DFT results

When La3Mg2Ga (No. 164) is calculated with r2SCAN meta-GGA, the quadrupole coupling size (Ga) is 0.635 MHz and the highest NQR line (Ga) is 0.317 MHz.
We ran r2SCAN meta-GGA on BaMg4Pd (No. 51) and found that its quadrupole coupling size (Pd) is 66.4 MHz and its highest NQR line (Pd) is 17.8 MHz.
We ran r2SCAN meta-GGA on CaCu4Ga (P-6m2) and found that its quadrupole coupling size (Ga) is 18.7 MHz and its highest NQR line (Ga) is 9.37 MHz.
We ran r2SCAN+rVV10 on Rb2MoO2S2 (No. 15) and found that its quadrupole coupling size (Mo) is 1.97 MHz, its highest NQR line (Mo) is 0.521 MHz, its field gradient Vzz (O) is -1.76 ×10²¹ V/m², its field gradient's asymmetry (O) is 0.06, its quadrupole coupling size (O) is 1.09 MHz and its highest NQR line (O) is 0.326 MHz.